Calculated properties

Formula; Symmetry; System; experimental value; Theory; Remark; Result
InAs(100) covered by AlSb(100), fit 3; -; -; the interface of AlSb with InAs: conduction band offset 1.35 eV (AlSb's edge is the higher, 300 K); r²SCAN+rVV10; this method missed its lab check; conduction band offset (AlSb relative to InAs) 1.46 eV
Bi2Sb2Te3Se3; R3m; at 300 K; -; r²SCAN+rVV10; -; "Λ_median of heat-carrying phonons 26 nm; median group speed of heat-conducting phonon modes 1.4 km s⁻¹; median heat-carrier lifetime 18 ps"